First-principles data

Q: What does hybrid DFT (HSE06) give for F replacing O in α-magnesium sulfate (site (0, 0.25, 0.06), multiplicity 8, Wyckoff letter f)?
A: The transition level (−/+) above E<sub>v</sub> is 3.74 eV and the transition level (−/+) below E<sub>c</sub> is 4.05 eV.

Q: What does hybrid DFT (HSE06) give for a Si monovacancy in Ga<sub>2</sub>BaSi<sub>2</sub>O<sub>8</sub> in C2/c (site (0.08, 0.36, 0.52), multiplicity 8, Wyckoff letter f)?
A: The transition level (4−/2−) above E<sub>v</sub> is 4.55 eV and the transition level (4−/2−) below E<sub>c</sub> is 1.45 eV.

Q: What does hybrid DFT (HSE06) give for B replacing Al in glassy O<sub>0.6364</sub>Zr<sub>0.1818</sub>Al<sub>0.1818</sub> (site-to-site average) (remark: this method failed its lab check; a learned potential made the glass; the carrier often lies away from the defect)?
A: The donor level (0/+) above E<sub>v</sub> is 1.02 eV, the donor ionization energy (0/+) is 4.25 eV, the acceptor ionization energy (−/0) is 4.66 eV and the acceptor level (−/0) below E<sub>c</sub> is 0.62 eV.

Task: estimate the hybrid DFT (HSE06) result for an interstitial H atom in YRbO<sub>2</sub> in R-3m.
Answer: transition level (−/+) above E<sub>v</sub> 3.72 eV and transition level (−/+) below E<sub>c</sub> 1.44 eV

Task: estimate the r2SCAN+rVV10 with HSE06 band edges result for a Bi monovacancy in BiSb<sub>3</sub>Te<sub>6</sub> in Cm.
Answer: acceptor ionization energy (−/0) 0.00 eV, acceptor level (−/0) below E<sub>c</sub> 0.52 eV, double acceptor level (2−/−) above E<sub>v</sub> 0.00 eV, double acceptor level (2−/−) below E<sub>c</sub> 0.51 eV, triple acceptor level (3−/2−) above E<sub>v</sub> 0.01 eV and triple acceptor level (3−/2−) below E<sub>c</sub> 0.51 eV

Task: estimate the hybrid DFT (HSE06) result for antisite Y on the La sublattice in YLa<sub>3</sub>O<sub>6</sub> in Ia-3.
Answer: transition level (0/2+) above E<sub>v</sub> 0.57 eV and transition level (0/2+) below E<sub>c</sub> 3.96 eV

Q: What does hybrid DFT (HSE06) give for Ga replacing Sn next to Zn replacing Sn in rutile tin dioxide?
A: The triple acceptor level (3−/2−) above E<sub>v</sub> is 2.08 eV and the triple acceptor level (3−/2−) below E<sub>c</sub> is 0.76 eV.

Task: estimate the DD-RSH-CAM result for Sn replacing Zr in monoclinic zirconia.
Answer: transition level (2−/0) above E<sub>v</sub> 5.00 eV and transition level (2−/0) below E<sub>c</sub> 1.28 eV

Q: What does hybrid DFT (HSE06) give for Be replacing Al next to an Al monovacancy in cubic aluminum arsenide (remark: Be_Al–v_Al can rearrange into a lower defect)?
A: The triple acceptor level (3−/2−) above E<sub>v</sub> is 1.32 eV, the triple acceptor level (3−/2−) below E<sub>c</sub> is 0.77 eV, the transition level (4−/3−) above E<sub>v</sub> is 2.06 eV and the transition level (4−/3−) below E<sub>c</sub> is 0.03 eV.

Q: What does r2SCAN+rVV10 with HSE06 band edges give for an I monovacancy in BiSr<sub>4</sub>I<sub>5</sub> in C2/m (4i site at (0.33, 0, 0.65))?
A: The donor level (0/+) above E<sub>v</sub> is 1.07 eV and the donor ionization energy (0/+) is 0.91 eV.

Q: What does hybrid DFT (HSE06) give for a Ni monovacancy in Ni<sub>3</sub>Ta<sub>2</sub>S<sub>8</sub> in Pbam (2a position with (x, y, z) = (0, 0, 0))?
A: The acceptor ionization energy (−/0) is 0.45 eV, the acceptor level (−/0) below E<sub>c</sub> is 0.64 eV, the double acceptor level (2−/−) above E<sub>v</sub> is 0.80 eV and the double acceptor level (2−/−) below E<sub>c</sub> is 0.29 eV.

Q: What does r2SCAN with HSE06 band edges give for Sn replacing Bi in Bi<sub>2</sub>DyO<sub>4</sub>I in P4/mmm (remark: 4f levels left out)?
A: The donor level (0/+) above E<sub>v</sub> is 0.86 eV, the donor ionization energy (0/+) is 1.31 eV, the acceptor ionization energy (−/0) is 1.25 eV and the acceptor level (−/0) below E<sub>c</sub> is 0.92 eV.

Task: estimate the r2SCAN with HSE06 band edges result for Al on Ti's site in SrMg3TiN4 in I41/a (remark: further charges may be stable).
Answer: acceptor ionization energy (−/0) 0.66 eV and acceptor level (−/0) below E<sub>c</sub> 2.94 eV

Q: What does r2SCAN with HSE06 band edges give for Cr replacing Mg in ordered Mg<sub>0.25</sub>Zn<sub>0.75</sub>Se in P-43m?
A: The double donor level (+/2+) above E<sub>v</sub> is 0.27 eV, the double donor level (+/2+) below E<sub>c</sub> is 2.36 eV, the donor level (0/+) above E<sub>v</sub> is 0.95 eV, the donor ionization energy (0/+) is 1.68 eV, the acceptor ionization energy (−/0) is 2.22 eV and the acceptor level (−/0) below E<sub>c</sub> is 0.41 eV.

Q: What does r2SCAN+rVV10 with HSE06 band edges give for Sn replacing In in Al<sub>2</sub>InSb<sub>3</sub> in Cc?
A: The donor level (0/+) above E<sub>v</sub> is 1.22 eV, the donor ionization energy (0/+) is 0.40 eV, the acceptor ionization energy (−/0) is 1.43 eV and the acceptor level (−/0) below E<sub>c</sub> is 0.19 eV.

Q: What does hybrid DFT (HSE06) give for Cd replacing Ga next to P replacing N in hexagonal gallium nitride (remark: Cd_Ga–P_N(+4) can rearrange into a lower defect; Cd_Ga–P_N(+4) may not be converged; Cd_Ga–P_N can rearrange into a lower defect)?
A: The transition level (0/4+) above E<sub>v</sub> is 0.52 eV and the transition level (0/4+) below E<sub>c</sub> is 2.68 eV.

Q: What does hybrid DFT (HSE06) give for Nb on Mo's site in MgMoN2 in P63/mmc?
A: The acceptor ionization energy (−/0) is 0.03 eV and the acceptor level (−/0) below E<sub>c</sub> is 1.22 eV.

Task: estimate the r2SCAN+rVV10 with HSE06 band edges result for Cr replacing Mg in BiMgBa<sub>2</sub>Sb in Cmc2<sub>1</sub>.
Answer: donor level (0/+) above E<sub>v</sub> 0.17 eV, donor ionization energy (0/+) 1.02 eV, acceptor ionization energy (−/0) 0.54 eV and acceptor level (−/0) below E<sub>c</sub> 0.66 eV

Task: estimate the DFT (r2SCAN) result for N replacing O next to Si replacing Al in sapphire (alumina) (remark: N_O–Si_Al(+4) may not be converged).
Answer: transition level (3+/4+) above E<sub>v</sub> -0.57 eV

Q: What does DFT (r2SCAN) give for an interstitial Ca atom in glassy O<sub>0.6667</sub>Hf<sub>0.3333</sub> (site-to-site average) (remark: the same calculation in HSE06 failed its lab check; a learned potential made the glass)?
A: The double donor level (+/2+) above E<sub>v</sub> is 3.63 eV, the donor level (0/+) above E<sub>v</sub> is 3.80 eV and the transition level (0/2+) above E<sub>v</sub> is 3.71 eV.

Task: estimate the hybrid DFT (HSE06) result for substitutional Mg in diamond (carbon).
Answer: donor level (0/+) above E<sub>v</sub> 1.42 eV, donor ionization energy (0/+) 3.88 eV, acceptor ionization energy (−/0) 2.13 eV, acceptor level (−/0) below E<sub>c</sub> 3.17 eV, double acceptor level (2−/−) above E<sub>v</sub> 3.00 eV and double acceptor level (2−/−) below E<sub>c</sub> 2.30 eV

Task: estimate the r2SCAN+rVV10 with HSE06 band edges result for a Si monovacancy in Ba<sub>3</sub>Si<sub>2</sub>As<sub>4</sub> in C2/c (remark: further charges may be stable).
Answer: transition level (0/2+) above E<sub>v</sub> 0.88 eV and transition level (0/2+) below E<sub>c</sub> 0.45 eV

Task: estimate the DFT (r2SCAN) result for Be replacing Al next to Ga replacing Al in wurtzite aluminum nitride in P6<sub>3</sub>mc.
Answer: acceptor ionization energy (−/0) 0.50 eV

Task: estimate the PBE0 result for Ga on Zn's site next to Li on Zn's site in InGaZnO4 in P2/m (an ordered alloy).
Answer: donor level (0/+) above E<sub>v</sub> 0.62 eV